Calculated properties

We ran r2SCAN+rVV10 and r2SCAN on TeSe (space group P1) and found that its electron Frohlich coupling is 0.146, its electron polaron binding is 2.1 meV, its electron polaron mass is 0.13 m_e and its mean longitudinal polar phonon is 15 meV.